Simulation summary

Formula	Symmetry	Theory	Result
Sc3AuO	I4/mcm, no. 140	r2SCAN	average partial charge on scandium by Bader partitioning 1.53 e; average partial charge on gold by Bader partitioning -3.03 e; average partial charge on oxygen by Bader partitioning -1.56 e
GdSb2	Cmce, no. 64	r²SCAN+rVV10	average partial charge on gadolinium by Bader partitioning 1.54 e; average partial charge on antimony by Bader partitioning -0.77 e